DFT results

crystal  symmetry  functional  upper bound on the polarization switching barrier [meV atom⁻¹]  upper limit on the depth of the polar energy well [meV atom⁻¹]  upper bound on the theoretical polarization switching field [MV/cm]  energy difference ΔE (non-polar reference minus polar structure) [meV atom⁻¹]
NaLa(CO3)2  Pmc21  r²SCAN  88.1  70.0  61.3  88.1
AsP2O7  P1  r²SCAN  213  15.5  283  15.5